Computed values

Formula  Symmetry  System  Method  Remark  Result  expt.
PtTeSe4  No. 12  N substitutional on Se (N(Se)), site 4i at 0.13 0 0.35  r2SCAN+rVV10 with HSE06 band edges  -  transition level above valence band (0/-1) 0.01 eV; transition level below conduction band (0/-1) 0.42 eV  -
gallium aluminum antimonide (GaAl2Sb3)  No. 9  -  r2SCAN+rVV10  -  highest phonon frequency 333 cm-1; highest longitudinal phonon frequency at gamma 329 cm-1; mean phonon frequency 182 cm-1; Debye temperature of the mean phonon frequency 350 K; widest phonon gap 79 cm-1; zero point energy 33.9 meV/atom  -
Rb2ReCl6  Fm-3m  neutral He interstitial, 36-atom cell, from the pure elements  r2SCAN meta-GGA  not the ground state  formation energy 0.2 eV  -
CuAu-I-type PtMn  -  +0.75% biaxial strain in the (110) plane  PBEsol+SOC  -  density of states within about 0.4 eV of the Fermi level 0.585 states/eV per atom; largest spin moment on one atom 3.635 μB; largest orbital moment on one atom, in size 0.036 μB  unstrained PtMn (P4/mmm): ordered moment 4.3 μB (for Mn, neutron diffraction)
Ta(110)/HfIr3(110) interface  -  -  r2SCAN+rVV10  -  work of separation 5.89 J/m²; shortest distance across 2.53 Å; contact potential 0.33 eV  -
silver lead aluminum fluoride (Ag2PbAlF8)  No. 2  -  r2SCAN shifted to the HSE06 gap  -  refractive index at long wavelengths 2.33; electronic permittivity 5.43; refractive index at 589 nm 1.55; birefringence at long wavelengths 1.513; birefringence at 589 nm 0.599; onset of direct absorption at 1 per μm 0.80 eV  -
Hf-Be compound Hf2Be17  No. 194  -  r2SCAN meta-GGA  -  formation energy -0.2 eV per atom  -
strontium lead selenide (SrPbSe2)  No. 166  -  PET-OMat-S (machine-learned potential)  -  elastic constant C44 35.68 GPa; Poisson's ratio (Hill average) 0.253; longitudinal speed of sound in a polycrystal 3.557 km/s; transverse speed of sound in a polycrystal 2.046 km/s; elastic Debye temperature 215.6 K  -
Y6Au5Zn  Cmmm  -  r2SCAN meta-GGA  -  states at the Fermi level 0.51 per eV per atom  -
In4AsPSb2  I-4  -  SOGGA  -  lowest optical phonon at the zone centre (negative if imaginary) 41.26 cm⁻¹  -
In3AlPN3  No. 156  -  optB86b-vdW  doubtful: it includes the strain energy of another functional's geometry  formation energy -0.2 eV per atom  -
V2CSb  No. 194  -  LAK  doubtful: it includes the strain energy of another functional's geometry  formation energy -0.3 eV per atom  -
LiAcPH  No. 129  -  r2SCAN shifted to the HSE06 gap  -  refractive index at long wavelengths 2.95; electronic permittivity 8.69; refractive index at 589 nm 3.51; birefringence at long wavelengths 0.041; birefringence at 589 nm 0.338; onset of direct absorption at 1 per μm 1.34 eV  -
Y-Au-Zn compound YAuZn  No. 62  -  r2SCAN meta-GGA  -  permittivity at 633 nm (ε1) -8.7; permittivity at 633 nm (ε2) 12  -
calcium protactinium fluoride (CaPaF6)  No. 150  -  r2SCAN meta-GGA  -  density 6.26 g/cm³; energy above competing phases 40 meV/atom; cohesive energy 5.85 eV/atom  -
TbS2  P21/c  -  r2SCAN + spin-orbit coupling  The undoped crystal's own electrons and holes change the coefficient by 10 μV/K or more up to 10¹⁸ per cm³ at 600 K and up to 10¹⁹ at 900 K, and the second set's often at heavier doping and lower temperature too. Those values hang on the gap, and on giving electrons and holes the same relaxation time. r2SCAN usually makes a gap too narrow. In the DFT code and without spin-orbit coupling, HSE06 gives these bands a gap of 1.06 eV  undoped carriers of each sign (600 K) 1.1e+17 per cm³; undoped carriers of each sign (900 K) 1.6e+18 per cm³  -